DFT results

According to HSE06, Ba$_{3}$Bi$_{2}$(PO$_{4}$)$_{4}$ [C2/c, monoclinic] has a conventional cell volume (100 atoms) of 1501 Å³ and a volume per atom of 15.01 Å³.
According to PBEsol, Mg$_{6}$AlIn [P4/mmm, tetragonal] has a conventional cell volume of 170.9 Å³ and a number of formula units Z of 1.